Compound  Space group  Theory  Entropy of lattice vibrations at 50 K [J/(mol K)]  Entropy of lattice vibrations at 100 K [J/(mol K)]  Entropy of lattice vibrations at 200 K [J/(mol K)]  Entropy of lattice vibrations at 298 K [J/(mol K)]  Entropy of lattice vibrations at 600 K [J/(mol K)]  Entropy of lattice vibrations at 1000 K [J/(mol K)]
CdZnTeSe  I212121  r2SCAN+rVV10  30.4  71.6  130.0  168.0  236.0  286.8
tetragonal EuGeLi₂S₄  I4̄2m  r2SCAN meta-GGA  22.4  70.4  158.4  225.6  356.0  455.2
Ni2P2Se3S3  P1  r2SCAN+rVV10  25  88  202  285  448  573
tetragonal Ca₅Ge₃  I4/mcm  r2SCAN meta-GGA  28.8  100.8  214.4  288.8  424.8  526.4
monoclinic Se₂SiSr₂Te₂  P2₁/m  r2SCAN+rVV10  55.3  129.5  228.9  293.3  411.6  499.8
SnTaO3  C2  r2SCAN meta-GGA  16.0  42.0  86.5  122.0  197.5  258.5
NdFe3(BO3)4  R32  r2SCAN+U  18  68  192  304  566  794
rhombohedral As₂Ru₃Ti₂  R3m  r2SCAN meta-GGA  9.1  49.0  133.0  194.6  311.5  399.0